Computed values

With r²SCAN, we obtain for BaNi2Ge2 (space group I4/mmm) an energy of formation of -0.49 eV per atom.